| Formula | Space group | Theory | Result |
|---|---|---|---|
| La6Au2In | Immm | r²SCAN | resistivity times mean free path along worst axis 33.2 ×10⁻¹⁶ Ω m² |
| monoclinic Y₄SiI₅ | C2/m | r2SCAN+rVV10 | resistivity times mean free path along worst axis 251 ×10⁻¹⁶ Ω m² |
| MgRh2P2 | I4/mmm | r²SCAN | resistivity times mean free path along worst axis 45.0 ×10⁻¹⁶ Ω m² |
| triclinic Ag₄CuSe₄ | P1 | r2SCAN+rVV10 | resistivity times mean free path along worst axis 239 ×10⁻¹⁶ Ω m² |
| YMgPd4Ga2 | R-3m | r²SCAN | resistivity times mean free path along worst axis 14.9 ×10⁻¹⁶ Ω m² |
| tetragonal Sr₄GaP₄ | P4₂/nmc | r2SCAN+rVV10 | resistivity times mean free path along worst axis 46.0 ×10⁻¹⁶ Ω m² |
| monoclinic Cu₃GeSeS₃ | Cm | r²SCAN | resistivity times mean free path along worst axis 22.8 ×10⁻¹⁶ Ω m² |
| Mn2FeRuN4 | P1 | r²SCAN | resistivity times mean free path along worst axis 38.8 ×10⁻¹⁶ Ω m² |
| Ag2Zn5Ga | I4mm | r²SCAN | resistivity times mean free path along worst axis 16.6 ×10⁻¹⁶ Ω m² |
| Y2ScMgN | P4/mmm | r²SCAN | resistivity times mean free path along worst axis 26.4 ×10⁻¹⁶ Ω m² |
| rhombohedral Y₃MgFe₈ | R3m | r²SCAN | resistivity times mean free path along worst axis 25.5 ×10⁻¹⁶ Ω m²; spin polarisation of current 62 % |
| monoclinic Ti₃CS₃ | P2₁/m | r²SCAN | resistivity times mean free path along worst axis 193 ×10⁻¹⁶ Ω m² |
| trigonal Na₃AmSb₂ | P3̄m1 | r2SCAN+rVV10 | resistivity times mean free path along worst axis 216 ×10⁻¹⁶ Ω m² |
| tetragonal La₂WC₂ | P4₂/mnm | r²SCAN | resistivity times mean free path along worst axis 79.4 ×10⁻¹⁶ Ω m² |
| tetragonal La₂TaPt₃Si₄ | P4̄m2 | r²SCAN | resistivity times mean free path along worst axis 72.6 ×10⁻¹⁶ Ω m² |
| tetragonal LiBaIn | I4/mmm | r²SCAN | resistivity times mean free path along worst axis 312 ×10⁻¹⁶ Ω m² |
| monoclinic BaRhZn₃ | C2/m | r²SCAN | resistivity times mean free path along worst axis 35.2 ×10⁻¹⁶ Ω m² |
| monoclinic Pt₂InBi₂ | P2₁/m | r²SCAN | resistivity times mean free path along worst axis 35.8 ×10⁻¹⁶ Ω m² |
| Pd3ZnSb | P21/m | r²SCAN | resistivity times mean free path along worst axis 20.9 ×10⁻¹⁶ Ω m² |
| orthorhombic Hf₃Ti₃In₂ | Pmmm | r²SCAN | resistivity times mean free path along worst axis 24.0 ×10⁻¹⁶ Ω m²; spin polarisation of current 2 % |
| rhombohedral Pb₂AsI | R3̄m | r2SCAN+rVV10 | resistivity times mean free path along worst axis 694 ×10⁻¹⁶ Ω m² |
| tetragonal Co₂Rh₉Ir | P4/mmm | r²SCAN | resistivity times mean free path along worst axis 16.1 ×10⁻¹⁶ Ω m² |
| monoclinic Pd₈AsP₂ | C2/m | r²SCAN | resistivity times mean free path along worst axis 25.4 ×10⁻¹⁶ Ω m² |
| orthorhombic Mg₃Cu₄P₄ | Immm | r²SCAN | resistivity times mean free path along worst axis 47.6 ×10⁻¹⁶ Ω m² |
| monoclinic PdPtTe₄ | P2/m | r2SCAN+rVV10 | resistivity times mean free path along worst axis 18.9 ×10⁻¹⁶ Ω m² |
| rhombohedral Sc₄Mg₃Sn | R3̄m | r²SCAN | resistivity times mean free path along worst axis 23.3 ×10⁻¹⁶ Ω m² |
| tetragonal TbPt₂Si₂ | I4/mmm | r²SCAN | resistivity times mean free path along worst axis 12.5 ×10⁻¹⁶ Ω m² |
| orthorhombic Ti₃Ta₂Mo₃ | Immm | r²SCAN | resistivity times mean free path along worst axis 8.36 ×10⁻¹⁶ Ω m² |
| Sr2InSn3 | Cm | r²SCAN | resistivity times mean free path along worst axis 30.4 ×10⁻¹⁶ Ω m² |
| hexagonal ThIr₃B₂ | P6/mmm | r²SCAN | resistivity times mean free path along worst axis 38.4 ×10⁻¹⁶ Ω m² |